Simulation summary

| Formula | Space group | System | Functional | me* [m₀] |
|---|---|---|---|---|
| C₁₄H₁₈N₄Se₂ | P1̄, triclinic | - | r2SCAN+rVV10 | 12.00 |
| LaGaH4F2 | I4/mmm | on the lattice of LuGaH4F2 | PBEsol | 0.80 |